Calculated properties

Q: What does BEEF-vdW give for Pd2AgSn2 (space group P-3m1)?
A: The unit cell volume (Z = 1) is 104.8 Å³.

Task: estimate the MACE-MPA-0 (machine-learned potential) result for CoNiSn8 (space group C222).
Answer: unit cell volume 459.1 Å³ and number of atoms in the cell 20

Q: What does DFT-PBEsol give for CsP4F13 (space group I-4) (remark: doubtful)?
A: The unit cell volume (Z = 2) is 645.5 Å³ and the volume per atom is 17.93 Å³.

Q: What does PET-OMAD-S (machine-learned potential) give for CdSnPSb (space group R3m)?
A: The unit cell volume (hexagonal axes) is 357.0 Å³, the number of atoms in the cell is 12 and the volume per atom is 29.75 Å³.

Task: estimate the PET-OMAD-S (machine-learned potential) result for Ca4SbS2Cl (space group I4/mmm).
Answer: unit cell volume (Z = 2) 402.0 Å³

Task: estimate the MS0 result for Al4Se3STe2 (space group Cm).
Answer: unit cell volume 571.3 Å³ and number of formula units Z 2

Task: estimate the PET-MAD-S 1.6 (machine-learned potential) result for YTaPb (space group P4/nmm).
Answer: unit cell volume 146.3 Å³ and number of atoms in the cell 6

Q: What does rev-vdW-DF2 give for PbSnSeTe (space group Amm2)?
A: The unit cell volume is 242.1 Å³ and the number of formula units Z is 2.

Task: estimate the DFT (r2SCAN) result for Y6O8(O2) (space group P21/c).
Answer: unit cell volume (Z = 2) 425.6 Å³ and volume per atom 13.30 Å³

Q: What does DFT (r2SCAN) give for BaCa2Si6 (space group Immm)?
A: The unit cell volume (Z = 2) is 422.1 Å³ and the volume per atom is 23.45 Å³.

Task: estimate the PBEsol+D3(BJ)-ATM result for niningerite (magnesium sulphide).
Answer: unit cell volume (8 atoms) 134.8 Å³

Task: estimate the SevenNet-l3i5 (machine-learned potential) result for CdMnSeTe (space group Cm).
Answer: unit cell volume (Z = 2) 245.7 Å³

Q: What does PW91 give for Ag5LiF6 (space group P-3m1)?
A: The unit cell volume (12 atoms) is 167.8 Å³.

Task: estimate the r2SCAN+U result for Ba2CoMnO6 (space group P2/c).
Answer: unit cell volume 270.4 Å³, number of formula units Z 2 and volume per atom 13.52 Å³

Task: estimate the r2SCANh result for tetragonal calcium titanium oxide (space group I4/mcm).
Answer: unit cell volume (20 atoms) 222.0 Å³ and volume per atom 11.10 Å³

Q: What does DFT-PBEsol give for Nb2SiC (space group P63/mmc)?
A: The unit cell volume is 108.9 Å³ and the number of atoms in the cell is 8.

Task: estimate the DFT (r2SCAN) result for LiMgSeI (space group R3m).
Answer: unit cell volume (hexagonal axes) 344.8 Å³ and number of formula units Z 3

Q: What does DFT-PBEsol give for N-phase sodium niobium oxide?
A: The unit cell volume (hexagonal axes, 30 atoms) is 358.8 Å³.

Q: What does DFT (r2SCAN) give for AuIn2 (space group R-3m)?
A: The unit cell volume (hexagonal axes) is 668.0 Å³, the number of formula units Z is 9 and the volume per atom is 24.74 Å³.

Q: What does DFT (r2SCAN) give for Ti4NiCu (space group P4/mmm)?
A: The unit cell volume is 88.96 Å³ and the number of atoms in the cell is 6.

Task: estimate the rev-vdW-DF2 result for PbGeO2 (space group P4/nmm).
Answer: unit cell volume (Z = 2) 141.0 Å³ and volume per atom 17.62 Å³

Task: estimate the Stillinger-Weber (force field) result for Cd3Hg2Se2Te3 (space group Cm).
Answer: unit cell volume (20 atoms) 628.7 Å³ and volume per atom 31.43 Å³

Q: What does MACE-MPA-0+D3(BJ) (machine-learned potential) give for Ca2Ti2SnO8 (space group C2/m)?
A: The unit cell volume (26 atoms) is 338.2 Å³ and the volume per atom is 13.01 Å³.

Task: estimate the DFT (r2SCAN) result for MnPd3Cu4 (space group Immm).
Answer: unit cell volume (Z = 2) 211.4 Å³